| formula | symmetry | theory | remark | result |
|---|---|---|---|---|
| Co₅Hf₆Ru | No. 71 | r2SCAN | - | volume of the conventional unit cell 386.6 Å³; number of atoms in the cell 24; volume per atom 16.11 Å³ |
| Cs₂F₄Zn | No. 139 | PET-MAD-S 1.6 (machine-learned potential) | - | volume of the conventional unit cell (14 atoms) 263.8 Å³; volume per atom 18.84 Å³ |
| GaInLa₄Rh₄ | No. 12 | SevenNet-l3i5 (machine-learned potential) | - | volume of the conventional unit cell 461.3 Å³; number of atoms in the cell 20; volume per atom 23.06 Å³ |
| C₂NdO₆Rb | No. 15 | r2SCAN | - | volume of the conventional unit cell 579.2 Å³; number of atoms in the cell 40 |
| β-Na₂S₂ | - | r²SCAN-L | - | volume of the conventional unit cell (Z = 2) 172.9 Å³ |
| Ca₂LiN₂Ni | No. 136 | r2SCAN | - | volume of the conventional unit cell (12 atoms) 181.4 Å³ |
| CdCl2-type I₂Ni | - | PBE | - | volume of the conventional unit cell (hexagonal axes, Z = 3) 295.2 Å³ |
| Cl₆CrCs₂Mg | No. 12 | r²SCAN+rVV10 | - | volume of the conventional unit cell (20 atoms) 548.4 Å³; volume per atom 27.42 Å³ |
| Ag₃KNa₂PSb | No. 160 | BEEF-vdW | - | volume of the conventional unit cell (hexagonal axes, Z = 3) 634.5 Å³ |
| ZrTaSnSe6 | Cm | optPBE-vdW | - | volume of the conventional unit cell (Z = 2) 474.5 Å³; volume per atom 26.36 Å³ |
| Rb₃S₆ScU₂ | No. 12 | r²SCAN+rVV10 | - | volume of the conventional unit cell 649.0 Å³; number of formula units Z 2; volume per atom 27.04 Å³ |
| defect chalcopyrite Ga₂HgTe₄ | No. 82 | r²SCANh | - | volume of the conventional unit cell 455.7 Å³; number of formula units Z 2 |
| RhMnNi2Se8 | C2/m | rVV10 | not the ground state | volume of the conventional unit cell (Z = 2) 478.8 Å³; volume per atom 19.95 Å³ |
| Mo | Im-3m | MS2 | - | volume of the conventional unit cell 30.98 Å³; number of atoms in the cell 2 |
| Al₂C₂HfN₂Zr | No. 166 | r2SCAN | - | volume of the conventional unit cell (hexagonal axes) 292.1 Å³; number of formula units Z 3; volume per atom 12.17 Å³ |
| Ba2ZnGe2O7 | P-421m | r2SCAN | - | volume of the conventional unit cell 390.6 Å³; number of atoms in the cell 24 |
| Mg₅P₄Sr | No. 164 | r²SCAN+rVV10 | - | volume of the conventional unit cell (10 atoms) 211.4 Å³ |
| NbS₃SeSn | No. 46 | PET-OMat-S (machine-learned potential) | - | volume of the conventional unit cell 603.5 Å³; number of formula units Z 4 |
| GeO₂ | No. 205 | HSE06 | - | volume of the conventional unit cell (Z = 4) 102.6 Å³; volume per atom 8.554 Å³ |
| hcp Hf | - | PBE | - | volume of the conventional unit cell (2 atoms) 45.21 Å³; volume per atom 22.60 Å³ |
| DyInZn | No. 194 | r2SCAN | - | volume of the conventional unit cell (Z = 2) 134.1 Å³ |
| ScGa3Nb12O36 | Cm | r²SCANh | - | volume of the conventional unit cell (104 atoms) 1257 Å³ |
| corundum O₃V₂ | No. 167 | MACE-MPA-0 (machine-learned potential) | doubtful: it relaxed to a cell whose proportions differ from the given one's by over 8% | volume of the conventional unit cell (hexagonal axes) 319.6 Å³; number of atoms in the cell 30 |
| CaSb₂Zn₂ | No. 164 | PBE | - | volume of the conventional unit cell (Z = 1) 130.8 Å³ |
| As₃SbSn₂Zn₂ | No. 1 | SevenNet-0 (machine-learned potential) | - | volume of the conventional unit cell 221.7 Å³; number of atoms in the cell 8 |
| Sn4Ge3 | C2/m | PBE | - | volume of the conventional unit cell 355.9 Å³; number of formula units Z 2 |
| BrCs₃H₂ | No. 164 | MACE-MPA-0 (machine-learned potential) | - | volume of the conventional unit cell (Z = 1) 224.5 Å³ |
| Al₂Nb₈Te₂₄V₅ | No. 166 | r²SCAN+rVV10 | - | volume of the conventional unit cell (hexagonal axes, Z = 3) 3109 Å³ |
| RbAu | P-4m2 | r2SCAN | - | volume of the conventional unit cell 730.4 Å³; number of atoms in the cell 20 |
| Al₃As₂GaSb₂ | No. 156 | PET-MAD-S 1.6 (machine-learned potential) | - | volume of the conventional unit cell 209.4 Å³; number of formula units Z 1; volume per atom 26.17 Å³ |
| MgSn(BO3)2 | R-3 | r2SCAN | - | volume of the conventional unit cell (hexagonal axes, 30 atoms) 287.7 Å³ |
| Al₂AsAu₅Sr | No. 51 | PBEsol | - | volume of the conventional unit cell 346.5 Å³; number of formula units Z 2 |